[r2SCAN+rVV10] CsK2PdO2 (space group Pnnm): average spin moment per Pd atom including induced moments = 1 μ_B
[r²SCAN] Ir3InGa2 (space group P4/mmm), (103) face: E_vac − EF = 4.9 eV
[r2SCAN with HSE06 band edges] Si2ON2 (space group Cmc21), As on N's site (remark: further charges may be stable): ZPL for capture of a valence-band hole (initial charge state -2) = 5.10 eV, relaxation energy for hole capture in charge state -2 = 2.19 eV, emission peak energy for radiative hole capture in charge state -2 = 2.91 eV, free-to-bound emission linewidth at 300 K (hole capture in charge state -2) = 0.85 eV
[PBEsol+DMFT at 600 K with a fixed double counting] Ta5NiRu6 (space group Immm): magnetic-ion character at the poorer band edge in DMFT, set to 0 if gapless or if a wide band determines the gap = 0.00 %
[r²SCAN] YMo2Fe5Co5 (space group P-1): compression modulus = 156 GPa
[r²SCAN] Y3RuGa3Sn2 (space group P-62m): yttrium 4d density of states at the Fermi energy per eV per yttrium atom = 0.39, ruthenium 4d density of states at the Fermi energy per eV per ruthenium atom = 0.32, gallium 4s density of states at the Fermi energy per eV per gallium atom = 0.034, gallium 4p density of states at the Fermi energy per eV per gallium atom = 0.17, tin 5s density of states at the Fermi energy per eV per tin atom = 0.004, tin 5p density of states at the Fermi energy per eV per tin atom = 0.18
[r²SCAN] YSc (space group Pmma): average Bader charge of Y = 0.52 e
[HSE] K2AgCaCl5 (space group Cmc21): calculated Eg = 4.6 eV
[r2SCAN+U] manganese(III) arsenate (MnAsO4) (space group Cc): formation energy relative to the convex hull = 72 meV atom⁻¹, crystallographic density Dx = 4.77 g/cm^3
[r²SCAN] SrLaAu (space group Cmcm): absorption cross section per unit volume of a small sphere in water from 400 to 700 nm = 33 μm²/μm³, absorption cross section per unit volume of a small sphere in water from 700 to 1350 nm = 5.3 μm²/μm³
[r2SCAN+rVV10] C11H14N4O2 (space group P1): electron effective mass = 22.00 m0
[r2SCAN+rVV10 with HSE06 band edges] BaMg2Bi2 (space group P-3m1), Ba vacancy, in the growth that favours it most: formation energy at the VBM for charge state +2 = 2.44 eV, formation energy at the VBM for charge state 0 = 1.72 eV, formation energy at the VBM for charge state -1 = 1.74 eV, formation energy at the VBM for charge state -2 = 1.81 eV
[r²SCAN] Ag3CrO4F (space group P-43m) (remark: without LO-TO splitting): highest Γ-point phonon frequency = 865 1/cm
[HSE06 + spin-orbit coupling] ordered Hf0.5Zr0.5O2 (space group P21), hole transport: absolute Seebeck coefficient S(T = 600 K) at doping level N = 1e+18 cm⁻³ = 759 uV/K, absolute Seebeck coefficient S(T = 600 K) at doping level N = 1e+19 cm⁻³ = 561 uV/K, absolute Seebeck coefficient S(T = 600 K) at doping level N = 1e+20 cm⁻³ = 366 uV/K, absolute Seebeck coefficient S(T = 600 K) at doping level N = 1e+21 cm⁻³ = 192 uV/K
[r²SCAN] IrPSe (space group Pca21): frequency ω of the strongest infrared-active mode = 380 1/cm, intensity of the strongest IR band = 326 km/mol, summed IR intensity ΣI_IR = 1109 km/mol, maximum polar-mode LO frequency ωLO = 461 1/cm
[r²SCAN] BaSrSnO4 (space group Cmc21): electron effective mass = 0.39 m0